Simulation summary

r2SCAN+rVV10 predicts that Ni3Se2(01-12) (R32) on top of Sc2Te3(001) (Fddd) has a minimum distance across the interface d_min of 2.60 Å and an interface dipole of 0.172 eV.

r2SCAN+rVV10 predicts that Zr(10-11) (P63/mmc) on top of SrS2(001) (I4/mcm), fit 3 has a minimum distance across the interface d_min of 2.57 Å and an interface dipole of -1.11 eV.